Computed values

## tetragonal CaNi2PSi in P4/nmm, #129
r²SCAN results
average volume of calcium atoms by Bader partitioning: 11.9 Å³
average volume of nickel atoms by Bader partitioning: 13.5 Å³
average volume of silicon atoms by Bader partitioning: 14.6 Å³
average volume of phosphorus atoms by Bader partitioning: 18.2 Å³

## orthorhombic Co6Mn5Si in Immm, #71
r2SCAN with spin–orbit coupling results
MAE per unit volume: 0.14 MJ/m³
E_MCA: 0.011 meV per magnetic atom
anisotropy field Ba: 0.19 T
dimensionless magnetic hardness (κ): 0.23
upper bound on (BH)_max: 247 kJ/m³
magnetization due to electron spin: 1.81 T

## chalcopyrite GeMgP2, Mg-on-Ge antisite (Mg_{Ge}), at the chemical potential limit most favorable to the defect
r2SCAN with HSE06 band edges results
remark: further charges may be stable
defect formation energy at mid-gap: 1.75 eV

## monoclinic Ho3NTe3 in P21/c, #14
r2SCAN+rVV10 results
conduction-band effective mass: 1.10 m_e

## orthorhombic CaSnTe2 in Cmcm, #63
HSE results
calculated Eg: 0.59 eV

## orthorhombic B3Ir3RhZn in Pmmm, #47
r²SCAN results
σ_abs/V for a small spherical nanoparticle in water at λ = 400–700 nm: 13 μm²/μm³
σ_abs/V for a small spherical nanoparticle in water at λ = 700–1350 nm: 7.5 μm²/μm³

## Nb2GeC MAX phase in P63/mmc
PET-OMat-S (machine-learned potential) results
lowest zone-centre optic mode frequency (negative when imaginary): 91.14 cm^-1

## Fe8Al7Pt in I4/mmm, close pair
HSE results
N(E) within ~0.4 eV of EF: 0.329 states/eV per atom
near-EF spin polarization: -31.65 %
M_tot per cell: 39.72 μ_B
highest spin magnetic moment among all atomic sites: 2.910 μ_B

## tetragonal NiRh2Zn3 in P4/mmm, #123
r²SCAN results
electrical resistivity of a square nanowire 8 nm wide at room temperature (r2SCAN): 17.1 μΩ-cm

## hexagonal BCo4Gd in P6/mmm, #191
r²SCAN results
shear modulus: 74 GPa
Young's modulus: 192 GPa

## hexagonal Fe6Ge3Y2 in P-62m, #189
r²SCAN results
⟨q_Bader⟩(Y): 1.67 e
⟨q_Bader⟩(Fe): 0.00 e
⟨q_Bader⟩(Ge): -1.12 e

## tetragonal AlNbPdTi in P4mm, #99
r²SCAN results
σ_abs/V for a small spherical nanoparticle in water at λ = 400–700 nm: 14 μm²/μm³
σ_abs/V for a small spherical nanoparticle in water at λ = 700–1350 nm: 4.0 μm²/μm³

## monoclinic Al7Pt4Y3 in C2/m, #12
r²SCAN results
Re(ε) at 633 nm: -6.7
Im(ε) at 633 nm: 19

## monoclinic Se6Sn2Ti in C2/m, #12
SCAN+rVV10 results
N(E) within ~0.2 eV of EF: 0.127 states/eV per atom

## tetragonal PdSi2Ta2 in P4/mbm, #127
LDA results
N(E) within ~0.2 eV of EF: 0.508 states/eV per atom

## monoclinic C4H5GdN2O7S in P21/c, #14
r2SCAN+rVV10 results
E above hull: 96 meV per atom
cohesive energy per atom: 5.16 eV per atom
ρ_calc: 3.06 g/cm^3

## dmitryivanovite (Al2CaO4), Mg substituting for Al (Mg_{Al}), at (0.3, 0.1, 0.89) on a 4e lattice site
r2SCAN with HSE06 band edges results
PL band width W(300 K) for electron capture by the 0 state: 0.83 eV

## hexagonal Pt6VW in P-6m2, #187
r²SCAN results
basal-plane ρe-ph at room temperature: 15.39 μΩ-cm
phonon-limited electrical resistivity ρc at room temperature: 45.33 μΩ-cm
electron-phonon coupling parameter: 0.201
conduction-electron mean free path at room temperature: 10.11 nm

## I4InLiO12, two-dimensional (2D) nanosheet
HSE results
conduction band minimum below the vacuum level: 3.13 eV

## luzonite-type In0.25Ga0.75P, Si substituting for Ga (Si_{Ga}), at the chemical potential limit most favorable to the defect
r2SCAN with HSE06 band edges results
defect formation energy at mid-gap: 0.24 eV

## Al2Be3O18Si6 beryl
PBE+D3 results
bulk elastic modulus: 174 GPa
experimental value: bulk modulus = 176 GPa (beryl, single crystal, 298 K, adiabatic)

## Cs5H3F2 in C2/m, -2.4% biaxial strain in the (001) plane
GGA-PBEsol results
lowest zone-centre optic mode frequency (negative when imaginary): 37.51 cm^-1
mean electronic dielectric constant ε∞: 2.981
long-wavelength index of refraction (isotropic average): 1.727

## tetragonal BaCs2Cu2F7 in I4/mmm, #139
HSE results
maximum absolute site-projected moment within Cu spheres: 0.42 μ_B

## hexagonal Ir3MgRu2 in P-6m2, #187
r²SCAN results
ρ_calc: 15.63 g/cm^3
E_compound − E_competing phases: 110 meV per atom
cohesive energy per atom: 6.04 eV per atom
electronic density of states at the Fermi level N(EF): 0.71 per eV per atom